When pyrochlore Lu2V2O7 (bands: r2scan) is calculated with constrained RPA (on r²SCAN's bands without spin), the repulsion U in the frontier d bands by constrained RPA is 3.4 eV, the Hund's coupling J in the frontier d bands by constrained RPA is 0.45 eV, the ratio U/W of the frontier d bands by constrained RPA is 2.51 and the ratio of the cost of moving an electron between two ions to its orbitals' spread by hopping is 2.45.